Calculated properties

Formula  Space group  Case  Method  Remark  Seebeck coefficient at 300 K (doping 1e+18 per cm³) [μV/K]  Seebeck coefficient at 300 K (doping 1e+19 per cm³) [μV/K]  Seebeck coefficient at 300 K (doping 1e+20 per cm³) [μV/K]  Seebeck coefficient at 300 K (doping 1e+21 per cm³) [μV/K]
GaAl2Sb3  Cc, no. 9  electron transport  HSE06 + spin-orbit coupling  -  -544  -348  -166  -49
Y(SeO4)F  C2/m, no. 12  hole carriers  HSE06 + spin-orbit coupling  The holes are so heavy that they may hop rather than move in bands, which the calculation assumes  790  591  393  190
Sn5TeSe4  C2/m, no. 12  hole carriers  HSE06 + spin-orbit coupling  -  163  196  59  39
D022 NbAl3  I4/mmm  electrons  r2SCAN + spin-orbit coupling  The undoped crystal's own electrons and holes change the coefficient by 10 μV/K or more up to 10²⁰ per cm³ at 300 K, up to 10²⁰ at 600 K and up to 10²¹ at 900 K, and the second set's often at heavier doping and lower temperature too. Those values, of which some even have their sign reversed, hang on the overlap, and on giving electrons and holes the same relaxation time. HSE06 gives these bands no gap  1  1  -1  -14